Computed values

compound	space group	theory	remark	result
Tl2Se3(PF6)2	P1, triclinic	HSE06	-	total magnetic moment per formula unit 0.00 μB
Ca2Mg3Au9	C222, orthorhombic	r2SCAN	-	net magnetic moment 0.00 μB/formula unit
Ca3BiAs	Pmmn, orthorhombic	r²SCAN+rVV10	-	total magnetic moment per formula unit 0.00 Bohr magnetons
Cs2SrMnBr6	P-3m1, trigonal	PBEsol	other calculations of this phase find no net moment	net moment 5.0 μB/formula unit
DyMn2O6	P-31m	PBEsol	-	total spin moment 0.00 μB/formula unit
Ta3Fe2	P4/mmm, tetragonal	r2SCAN	-	total spin moment per formula unit 1.97 μB
Gd7Mo7O30	R-3, rhombohedral	r²SCAN+U	the magnetic order is undecided	magnetic moment per formula unit 46.00 μB
PtFeNi6	Fm-3m, cubic	PBEsol	another spin order may be lower	net moment 6.89 μB/formula unit
MgInBr3	R3m, rhombohedral	r²SCAN+rVV10	-	total magnetic moment 0.00 μB/formula unit
LiBa3Pd	P6_3/mmc, hexagonal	r²SCAN+rVV10	-	total spin moment 0.00 μB/formula unit
Cs4Co2O5	C2/c, monoclinic	r2SCAN	-	magnetic moment 0.00 μB per formula unit
GdEuO2	R3m	PBE	another spin order may be lower	magnetic moment 14.47 μB/formula unit
BaMg3Sn9	C2/m, monoclinic	r2SCAN	-	total magnetic moment 0.00 μB/formula unit
Mg3ZnSe4	P-43m, cubic	r²SCAN+rVV10	-	total spin moment 0.00 μB per formula unit
Tl2MnGaF7	Imma	PBE+U	-	net magnetic moment 0.00 μB per formula unit
Ba3Au3Zn2	Cmcm, orthorhombic	r2SCAN	-	total magnetic moment 0.00 μB per formula unit
FeCoNi2	Fm-3m, cubic	r2SCAN	another spin order may be lower	magnetic moment per formula unit 6.29 μB
CuMgPt2O6	Cmmm, orthorhombic	r2SCAN	-	total magnetic moment 0.00 μB per formula unit
HfMoO4	P21/c	r²SCAN+rVV10	-	net moment 0.00 μB/formula unit
Ti4WCu3	P4/mmm	PBEsol	doubtful; another spin order may be lower	magnetic moment 1.85 μB/formula unit
LuFeSi	Cmcm, orthorhombic	r2SCAN	doubtful: it relaxed to a cell whose proportions differ from the given one's by over 8%; another spin order may be lower	net magnetic moment 1.62 μB per formula unit
LiCaFeO3	C2, monoclinic	HSE06	-	total magnetic moment 0.00 μB per formula unit
NbI2Br2	Immm	r²SCAN+D4	-	net magnetic moment 0.00 μB/formula unit
GdBi3O6	P2/c, monoclinic	r²SCAN+rVV10	-	magnetic moment 0.00 μB/formula unit
CoSiTe4	P2/m	HSE06+D3	-	net magnetic moment 0.00 μB/formula unit
Sc6Ru7Ga16	Fm-3m, cubic	r2SCAN	-	magnetic moment 0.00 μB per formula unit
Ba4Sb4I3	I4/mmm, tetragonal	optB86b-vdW	-	magnetic moment 0.00 μB/formula unit
ScRuSn2	Immm, orthorhombic	r2SCAN	-	total spin moment per formula unit 0.00 μB
Gd3SiON3H2	Cmc2_1, orthorhombic	r2SCAN	the magnetic order is undecided	magnetic moment 7.0 μB per formula unit
Ti6Pt7Al16	Fm-3m, cubic	r2SCAN	-	total magnetic moment 0.00 μB/formula unit
ZrVSe4	P4/mmm	PBE	another spin order may be lower	magnetic moment 2.03 μB/formula unit
MgSO4	I-4	PBE	-	net magnetic moment 0.00 μB per formula unit